First-principles data

Task: estimate the LDA result for W2CSi (Imm2).
Answer: volume of the unit cell 98.56 Å³ and number of formula units Z 2